Q: What does r²SCAN+rVV10 with HSE06 band edges give for P4/mbm V3B2(100) on F-43m AlP(110) (remark: this method failed a lab check: a barrier's change between two metals on one substrate)?
A: The n-SBH is 0.50 eV and the p-SBH is 1.77 eV.

Q: What does r²SCAN with HSE06 band edges give for the F-terminated diamond (110)/Nb3Sn interface (remark: this method failed its lab check)?
A: The n-SBH is 0.36 eV and the p-SBH is 4.93 eV.

Q: What does r²SCAN+rVV10 with HSE06 band edges give for tetragonal TiAlN2 (001) [rock salt (100)]/B3 AlSb (100) (remark: this method failed a lab check: a barrier's change between two metals on one substrate)?
A: The n-SBH is 0.62 eV and the p-SBH is 0.93 eV.

Task: estimate the r²SCAN with HSE06 band edges result for Au on AlGaN2(000-1) (remark: this method failed its lab check).
Answer: n-SBH 3.40 eV and p-SBH 0.79 eV